Calculated properties

Co$_3$Ge$_2$ in #63 by r2SCAN meta-GGA => resistivity times mean free path along worst axis 31.5 ×10⁻¹⁶ Ω m², spin polarisation of current 44 %